Computed values

Ba2MgAg4Zn3 [P-4m2, #115] by DFT (r2SCAN) (remark: metallic, and in good metals electrons carry most of the heat) => K/μ 4.91, speed of longitudinal sound waves 3.05 km s⁻¹, vt 1.22 km s⁻¹, average sound velocity 1.38 km s⁻¹, θD 143 K, lower limit of lattice thermal conductivity 0.37 W m-1 K-1
Sc5SiS4 [I4/m] by HISS => cell volume per atom 18.1 Å³ per atom